{"compound": "tetragonal Al2GeLaPd", "space_group": "I4mm, no. 107", "method": "r2SCAN", "mean Bader atomic volume of lanthanum [Å^3]": 22.2, "mean Bader atomic volume of palladium [Å^3]": 30.8, "mean Bader atomic volume of aluminum [Å^3]": 10.2, "mean Bader atomic volume of germanium [Å^3]": 26.7}
{"compound": "C40 HfSn2", "method": "r2SCAN", "temperature coefficient of resistivity at room temperature [% per K]": 0.35, "77 K resistivity [micro-ohm cm]": 3.7, "resistivity of a 8 nm nanowire along the most favorable of the three axes at room temperature [micro-ohm cm]": 36, "electronic mean free path λ at room temperature weighted by contribution to the current [nm]": 9.0, "τ_Drude (300 K) [fs]": 11, "Wiedemann–Franz estimate of κ_e at room temperature [W m⁻¹ K⁻¹]": 38}